Calculated properties

When Mo4Si2P7 (R3m, rhombohedral) is calculated with optB88-vdW, the heat of formation is -0.43 eV per atom. We ran PBEsol on the (110) surface of BiAlNi2Ti2 (I-42d, tetragonal) (10.3 Å film) and found that its average nearest-neighbor distance is 2.413 Å, its height difference between the highest and lowest nuclei in the film is 8.984 Å and its closest atom–atom distance is 2.339 Å.